Calculations on Y<sub>2</sub>CuAgO<sub>4</sub> in P-3m1 (SL with (m, n) = (2, 2)) with BEEF-vdW yield a calculated bandgap of 1.9 eV.